Simulation summary

| Crystal | Space group | Functional | Computed gap's slope with the logarithm of the volume [eV] | Gap's slope with pressure [meV per GPa] | Computed least direct gap's slope with the logarithm of the volume [eV] |
|---|---|---|---|---|---|
| VNa2CsO4 | I-42m | r2SCAN | -0.17 | 3.9 | -1.27 |
| YBr3 | R-3 | r2SCAN+rVV10 | 3.69 | -300.1 | 2.35 |
| AgTcO4 | I-42m | r2SCAN+rVV10 | 2.96 | -72.6 | 2.96 |